First-principles data

Crystal; Space group; System; Functional; Remark; Result
LiFeF6; R-3; -; DD-PBE0; -; largest spin moment on one atom 2.745 μB
Cu2Fe3V(PO4)6; P1; -; HSE; -; "sizes of the largest moments within atomic spheres (Fe) 4.04 μB; sizes of the largest moments within atomic spheres (Cu) 0.81 μB"
Zr3O3N2; Cmcm; nitrogen self-interstitial; HSE; further charges may be stable; "transition level above valence band (+3/+1) 1.39 eV; transition level below conduction band (+3/+1) 2.69 eV; transition level above valence band (+1/0) 1.58 eV; transition level below conduction band (+1/0) 2.50 eV; transition level above valence band (0/-1) 1.98 eV; transition level below conduction band (0/-1) 2.10 eV"
LuCoC; P4_2/mmc; -; r²SCAN; -; "mean Bader basin volume (Lu) 13.6 Å³; mean Bader basin volume (Co) 16.0 Å³; mean Bader basin volume (C) 13.2 Å³"